Computed values

| Formula | Space group | Theory | Hole effective mass along b [m_0] |
|---|---|---|---|
| BaCaP4O12 | No. 14 | r²SCAN | 16 |